Simulation summary

Nb₂PtSe₆ (No. 12) / r2SCAN+rVV10 / vertical distance between the top and bottom atoms of a layer 3.90 Å / interlayer distance in the bulk crystal 6.22 Å / shortest interlayer contact 3.51 Å
iron(IV) fluoride (FeF₄) (No. 14) / r2SCAN+U+rVV10 / vertical distance between the top and bottom atoms of a layer 2.94 Å / interlayer distance in the bulk crystal 4.60 Å / shortest interlayer contact 2.86 Å
Mg₂Al₂Se₃S₂ (No. 164) / r2SCAN+rVV10 / vertical distance between the top and bottom atoms of a layer 12.31 Å / relaxation strain of the exfoliated layer 0.0 % / interlayer distance in the bulk crystal 15.68 Å / shortest interlayer contact 4.03 Å